DFT results

crystal, symmetry, method, remark, result
Ag2Bi2WO7, Cc, optB86b-vdW, -, total spin moment 0.00 μB/formula unit
Pa2CuAu3, Fmmm, DFT-r2SCAN, the magnetic order is undecided, net moment 0.02 μB/formula unit
BaPd2PbAs, I4/mmm, DFT-r2SCAN, -, net moment per formula unit 0.00 μB
Ba3NiO4, R-3c, HSEsol, -, magnetic moment 2.0 μB per formula unit
CoRu2Ni, P-6m2, DFT-PBE, another spin order may be lower, magnetic moment 0.86 μB per formula unit
Nb2Se, P4/nmm, optB86b-vdW, -, total spin moment 0.00 μB/formula unit
CoNi4Pd4, I4/mmm, DFT-r2SCAN, -, magnetic moment 6.64 μB/formula unit
Na2LaAcO2N2H2, P-3m1, DFT-r2SCAN, -, total spin moment 0.00 μB/formula unit
La2NiMnO6, I4/m, r2SCAN+U, -, total spin moment 5.0 μB/formula unit
Sc2MoS, R-3m, DFT-HSE06, another spin order may be lower, total spin moment 1.72 μB/formula unit
TaNbCo4, Cmc21, DFT-PBEsol, doubtful; another spin order may be lower, total magnetic moment per formula unit 0.57 μB
BiMoSbSe5, R3m, r2SCAN+rVV10, -, net moment 0.00 μB/formula unit